First-principles data

orthorhombic ZrNi2RuBe2 (131) (space group Cmmm), spin-unpolarized by r2SCAN meta-GGA -> E_vac − E_F 4.47 eV